Compound	Symmetry	Case	Functional	Remark	Result
BaSrPt8B2	P6/mmm	-	r2SCAN	-	zz component of the Ba electric-field-gradient tensor in its principal axis system 15.2 ×10²¹ V/m²; EFG asymmetry parameter η at the Ba site 0.00; Ba quadrupolar coupling magnitude 86.9 MHz; highest Ba NQR frequency 43.4 MHz; zz component of the Sr electric-field-gradient tensor in its principal axis system 8.51 ×10²¹ V/m²; EFG asymmetry parameter η at the Sr site 0.00
amorphous Si69P17Ca14 oxide	-	-	r2SCAN+rVV10	a learned potential made the glass	harmonic c_V at 500 K 0.946 J/(g K); harmonic c_V at 600 K 1.01 J/(g K)
MnPd2Te3	P21/m	-	r2SCAN+rVV10	-	DOS(E_F) (with SOC) 0.57 per eV per atom
orthorhombic Nb2VSnH	Ama2	-	r2SCAN	-	total magnetic moment per atom 0.0 μB/atom
TaP4S6Cl5	P-1	-	r2SCAN+rVV10	-	zz component of the Ta electric-field-gradient tensor in its principal axis system 22.0 ×10²¹ V/m²; EFG asymmetry parameter η at the Ta site 0.16; Ta quadrupolar coupling magnitude 1686 MHz; highest Ta NQR frequency 360 MHz
monoclinic Sn2Si3C3	Pm	-0.5% biaxial strain in the (100) plane	r2SCAN	-	volume per atom 15 A^3/atom
Sr3MgPtO6	R-3c	Mg vacancy	r2SCAN with HSE06 band edges	-	acceptor ionization energy (0/-) 1.04 eV; (0/-) level's depth below the conduction band minimum 3.45 eV; (-/2-) level relative to the valence band maximum 1.57 eV; (-/2-) level's depth below the conduction band minimum 2.92 eV
rhombohedral LiN3	R-3m	-	TM	-	theoretical E_g (direct) 4.258 eV
hafnium nitride (100) grown on bismuth germanate (100)	-	-	r2SCAN+rVV10	-	d_min (film–substrate) 1.91 Å
Mg2RuH6	Fm-3m	+2% uniaxial strain along [111]	HSE06+BSE	-	refractive index at 589 nm including excitonic effects 2.406
monoclinic CsKVS3	C2/m	-	r2SCAN+rVV10 shifted to the HSE06 gap	-	n_b(589 nm) 2.06; refractive index at 589 nm for light polarized at 10° to a 2.29; refractive index at 589 nm at 48° to the c axis 2.63
RbMgCrF6	P312	(11-20) surface, 5.2 Å film	PBEsol	-	surface ionisation energy 5.8 eV